Simulation summary

According to r2SCAN meta-GGA, NbPd₂ScSn₂ [Pmn2₁, no. 31] has a shear modulus of elasticity of 56.3 GPa, a modulus of elasticity in tension of 147 GPa, a Poisson ratio of 0.31, a ρ of 7.89 g/cm³, a bulk modulus B of 126 GPa and a Ranganathan–Ostoja-Starzewski anisotropy index of 0.14.
According to r2SCAN meta-GGA, HfMoTi [Amm2, no. 38] has a density of states at the Fermi level of 1.20 per eV per atom.
At the r2SCAN meta-GGA level, Sc₅Zr₃ [Cmmm, no. 65] shows a density of states at the Fermi level of 1.30 per eV per atom.
At the r2SCAN meta-GGA level, N₅Y₄Zr [Immm, no. 71] shows a V/N of 14.0 Å³/atom.
According to r2SCAN+rVV10, Ba2ZnSb2 [Ibam] (at 300 K) has a κph of 1.7 W m-1 K-1, a lattice thermal conductivity κ_pure of isotopically pure material of 1.7 W m-1 K-1, a phonon thermal conductivity for a grain size of 100 nm of 1.2 W m-1 K-1, a lattice thermal diffusivity of 1.5 mm²/s, an isochoric heat capacity Cv of 1.14 MJ/(m³ K) and a heat-capacity-weighted anharmonic phonon linewidth as a percentage of frequency of 1.7.
According to r2SCAN+U, BaCo₂O₈P₂ [P3̄, no. 147] has a P–O nearest-neighbor distance of 1.50 angstrom, a Co–O nearest-neighbor distance of 1.91 angstrom and a Ba–O nearest-neighbor distance of 2.75 angstrom.
According to r2SCAN+U, F₆FeFrV [Imma, no. 74] has a Fr-site Vzz of 1.34 ×10²¹ V/m², a η of the EFG at Fr of 0.82, a Fe-site Vzz of 17.0 ×10²¹ V/m², a η of the EFG at Fe of 0.18, a V-site Vzz of -8.41 ×10²¹ V/m² and a η of the EFG at V of 0.09.
According to r2SCAN with HSE06 band edges, a vacancy on the silicon sublattice in Ag₂CdS₂Se₂Si [C2, no. 5] (in the growth that favours it most) has an E_f(q = +2, EF = E_VBM) of 1.19 eV, an E_f(q = +1, EF = E_VBM) of 1.74 eV, an E_f(q = -1, EF = E_VBM) of 3.15 eV, an E_f(q = -2, EF = E_VBM) of 4.36 eV, an E_f(q = -3, EF = E_VBM) of 6.59 eV and an E_f(q = -4, EF = E_VBM) of 8.62 eV.
At the DFT (PBEsol) level, NbO₂ [Pbca, no. 61] shows a formation energy per atom of -2.60 eV/atom. When NbO2 (I41/a) is measured, the formation enthalpy is -194 kcal/mol (298 K).
At the r2SCAN+rVV10 level, amorphous As31Se52Te17 (remark: a learned potential made the glass; this method failed its lab check; its conductivities tend to be low) shows an Allen–Feldman κ at 100 K of 0.130 W m-1 K-1, an Allen–Feldman κ at 150 K of 0.136 W m-1 K-1, an Allen–Feldman κ at 200 K of 0.139 W m-1 K-1, an Allen–Feldman κ at 250 K of 0.141 W m-1 K-1, an Allen–Feldman κ at 400 K of 0.142 W m-1 K-1 and an Allen–Feldman κ at 500 K of 0.143 W m-1 K-1.
According to HSE06 with spin–orbit coupling, electrons in CaGe2O5 [Pbam] has a S at carrier concentration 1e+18 cm⁻³ and T = 900 K of -494 μV/K, a S at carrier concentration 1e+19 cm⁻³ and T = 900 K of -299 μV/K and a S at carrier concentration 1e+20 cm⁻³ and T = 900 K of -125 μV/K.
According to r2SCAN meta-GGA, GeLi₂PbS₂Se₂ [C2, no. 5] has a calculated minimum direct band gap with spin-orbit coupling of 1.63 eV.
At the r2SCAN+rVV10 level, Pm-3m MgPd(100) on P4/nmm Ba2OTe(001) (remark: this method failed a lab check: work of separation) shows an interfacial work of separation of 1.19 J/m2.
At the r2SCAN meta-GGA level, Al₂GaO₆Sc [P3̄m1, no. 164] (on the lattice of ScInAl2O6) shows a calculated lowest direct band-gap energy E_dir of 3.486 eV.
According to r2SCAN meta-GGA, ordered Sc₃.₅Ga₁.₅N [Cmmm, no. 65] has a N-site Vzz of -1.16 ×10²¹ V/m², a η of the EFG at N of 0.50, an abs(CQ) for N of 0.573 MHz and a max. NQR freq. (N) of 0.501 MHz.
At the PBEsol+DMFT level, FeMn₃Pd₄ [P2/m, no. 10] shows a maximum long-time d-shell magnetic moment in the paramagnetic phase of 3.928 Bohr magnetons and a maximum short-time (τ = 0) d-shell moment of 4.019 Bohr magnetons.
At the AM05 level, the (101̄0) surface of AuScSn [P6₃mc, no. 186] (15.7 Å film) (remark: doubtful: it includes the strain energy of another functional's geometry) shows a specific surface energy of 1.50 J/m2.
According to r2SCAN meta-GGA, CdGa₂₄N₂₄O₂₄Zn₂₃ [Cm, no. 8] has a ρ of 5.89 g/cm³, an energy relative to competing phases of 84 meV/atom and a cohesive energy of 4.05 eV/atom.
At the CHGNet 0.3.0+D3(BJ) (machine-learned potential) level, Sc3In3WO12 [R3] shows a single-crystal elastic constant C44 of 61.92 GPa, an isotropic Poisson ratio (VRH) of 0.344, a polycrystalline longitudinal elastic wave velocity vl of 5.857 km s⁻¹, an isotropic aggregate VS of 2.859 km s⁻¹ and an elastic-constant Debye temperature TD of 417.5 K.
According to r2SCAN meta-GGA, PdGeF6 [P-31c] has a me* of 30.00 m_e.
According to r2SCAN+rVV10, BeCsS₄U [P2₁/m, no. 11] has a V/N of 24.2 Å³/atom.
According to HSE06 hybrid DFT, Mg₂Pb₂S₅Sn [R3m, no. 160] (at 1 GPa) has a calculated Eg of 0.70 eV.
According to r2SCAN meta-GGA, Ag₂P₂Th [P3̄m1, no. 164] (at 300 K) has a median MFP of heat-carrying phonons of 22 nm, a v_median of heat-carrying phonons of 1.9 km s⁻¹ and a median phonon lifetime (heat-carrying modes) of 11 ps.
According to r2SCAN meta-GGA, BiIr₄S₈ [C2/m, no. 12] has a small-sphere absorption in water over the 400–700 nm range of 6.9 μm²/μm³ and a small-sphere absorption in water over the 700–1350 nm range of 1.4 μm²/μm³.
At the HSE06 hybrid DFT level, GaInNa₂Sn₄ [I4̄2d, no. 122] shows a calculated Eg of 0.81 eV.
At the r2SCAN meta-GGA level, F₅PdRb₂ [P4/mmm, no. 123] (at 7.5 GPa) shows a wavenumber of the lowest-lying optical phonon at the Brillouin zone centre (negative if imaginary) of 77.07 cm⁻¹.
According to r2SCAN+rVV10, NbSe₃ [P2₁/m, no. 11] (at 300 K) has a cubic anharmonic force as a percentage of the harmonic force at classical thermal displacements of 15, a percent of heat-carrying phonon scattering due to four-phonon processes of 4 and a percentage contribution of tunneling to thermal conductivity of 4.
According to r2SCAN meta-GGA, BaO₂Pd [Cmcm, no. 63] (remark: has imaginary modes; without LO-TO splitting) has a highest Γ-point phonon frequency of 536 cm⁻¹.
At the r2SCAN meta-GGA level, Np₃O₈Th [Pm3̄m, no. 221] shows a formation energy per atom of -3.80 eV/atom.
At the r2SCAN with HSE06 band edges level, Re3Ti on amorphous Al2O3 (remark: a learned potential made the glass; doubtful) shows a Schottky barrier height for holes of 4.458 eV.
At the r2SCAN meta-GGA level, DyPdSn [Pnma, no. 62] shows a Pd–Sn nearest-neighbor distance of 2.68 angstrom and a Dy–Pd nearest-neighbor distance of 3.09 angstrom.
According to r2SCAN+rVV10, F-43m BeTe(100) on I-42d ZnSnP2(100), fit 2 has an interfacial work of separation of 1.84 J/m2, a min. cross-interface atomic distance of 2.18 angstrom and an interface dipole of 0.61 eV.